With DFT-PBEsol, we obtain for RuAl (P-6m2) a volume of the conventional unit cell (2 atoms) of 27.44 Å³.
With DFT-HSE06, we obtain for rhombohedral BiGaO3 (R-3, No. 148) (remark: doubtful: it relaxed to a cell whose proportions differ from the given one's by over 8%) a conventional cell volume (hexagonal axes, 30 atoms) of 513.7 Å³.
With r2SCAN+D3(BJ)-ATM, we obtain for trigonal BaSbBiO6 (P312, No. 149) a volume of the conventional unit cell (Z = 1) of 148.5 Å³.
With SevenNet-l3i5 (machine-learned potential), we obtain for WC-type vanadium nitride a conventional cell volume of 17.26 Å³ and a number of formula units Z of 1.
Calculations on Pu2Al3Si4 (Cmce) with DFT-r2SCAN yield a unit-cell volume of 648.4 Å³ and a number of atoms in the cell of 36.
With DFT (LDA), we obtain for rhombohedral CsTlI2 (R3m, No. 160) a volume of the unit cell (hexagonal axes, Z = 3) of 544.3 Å³.
Calculations on cubic AuAl (P213, No. 198) with PET-OMat-S (machine-learned potential) yield a volume of the conventional unit cell (8 atoms) of 137.2 Å³.
Calculations on rhombohedral Sm2Zn6Sb7 (R-3m, No. 166) with DFT-r2SCAN yield a unit cell volume (hexagonal axes, 45 atoms) of 1246 Å³.
With r2SCAN+D3(BJ), we obtain for TaO2 (Fmm2) a conventional cell volume of 150.1 Å³, a number of atoms in the cell of 12 and a volume per atom of 12.51 Å³.
Calculations on tetragonal ScHfRhZn (P4mm, No. 99) with PET-OMat-S (machine-learned potential) yield a volume of the unit cell (4 atoms) of 71.66 Å³ and a volume per atom of 17.92 Å³.
Calculations on HfCo3Al2 (P4/mmm) with SevenNet-0 (machine-learned potential) yield a unit cell volume (6 atoms) of 77.96 Å³.
With r2SCAN+rVV10, we obtain for rhombohedral Ni2PtAg3Bi6 (R-3, No. 148) a unit-cell volume (hexagonal axes) of 821.9 Å³ and a number of formula units Z of 3.
With DFT-PBEsol, we obtain for CsBrCl2 (P63/mmc) a volume of the conventional unit cell (Z = 2) of 393.5 Å³.
Calculations on tetragonal LiTlCl2 (I4/mcm, No. 140) with DFT-r2SCAN yield a conventional cell volume of 385.8 Å³ and a number of formula units Z of 4.
With PET-OMat-S+D3(BJ) (machine-learned potential), we obtain for β-quartz germanium dioxide (P6222, No. 180) a unit cell volume (9 atoms) of 149.0 Å³ and a volume per atom of 16.55 Å³.
With DFT (LDA), we obtain for tetragonal Sr2SeH2 (I4/mmm, No. 139) a cell volume (Z = 2) of 188.9 Å³.
With PET-OMat-S (machine-learned potential), we obtain for Nb2FeCo3 (P63/mmc) a conventional cell volume of 153.4 Å³, a number of atoms in the cell of 12 and a volume per atom of 12.78 Å³.
Calculations on η-Hf3N2 (R-3m, No. 166) with SevenNet-l3i5 (machine-learned potential) yield a conventional cell volume (hexagonal axes) of 209.8 Å³ and a number of formula units Z of 3.
With DFT-r2SCAN, we obtain for trigonal Li5Cu2Si2 (P-3m1, No. 164) a volume of the unit cell (Z = 1) of 120.3 Å³.
Calculations on LaHfNO2 (Pmma) with SevenNet-l3i5 (machine-learned potential) yield a unit cell volume of 143.2 Å³ and a number of atoms in the cell of 10.
Calculations on tsumgallite (HGaO2) with DFT-PBEsol yield a conventional cell volume (16 atoms) of 130.3 Å³ and a volume per atom of 8.145 Å³.
With r2SCAN+D4, we obtain for orthorhombic ZrSe5 (Cmcm, No. 63) a unit-cell volume (Z = 4) of 639.8 Å³.
With PET-OMat-S (machine-learned potential), we obtain for tetragonal Pb3SnSe3Te (P4mm, No. 99) a unit cell volume of 248.8 Å³ and a number of formula units Z of 1.
With DFT-r2SCAN, we obtain for tetragonal Ta6RuRh (I4/mmm, No. 139) a cell volume V of 269.4 Å³ and a number of formula units Z of 2.